Computed values

According to r2SCAN, Rh4NbMg3 (space group I4/mmm) has a ρλ figure of merit along the worst transport axis of 19.6 ×10⁻¹⁶ Ω m².